Calculated properties

compound	space group	method	unscreened plasma frequency [eV]	rms band velocity at the Fermi level [×10⁵ m/s]	ρ0 × λ [×10⁻¹⁶ Ω m²]	lowest Drude plasma frequency [eV]	largest intraband plasma frequency [eV]	ρ0λ along the best axis [×10⁻¹⁶ Ω m²]
GaRhV2	I4/mmm, No. 139	r2SCAN meta-GGA	3.03	3.59	20.4	1.49	3.55	14.8